phonons alone in PBEsol, with the spins held in order, at 300 K gives the Fe-Ir compound FeIr5 (Cmmm) a phonon-limited electron MFP at room temperature of 4.5 nm and a phonon-limited electrical resistivity at room temperature of 18.53 micro-ohm cm.